Computed values

At the hybrid DFT (HSE06) level, ScZrRuIn (P4mm, No. 99) shows a calculated energy gap between occupied and unoccupied states of 0.058 eV. According to hybrid DFT (HSE06), SrGe4O9 (P321) has a calculated smallest direct band-gap energy E_g,dir of 5.21 eV and a calculated energy gap including spin-orbit interaction of 5.21 eV.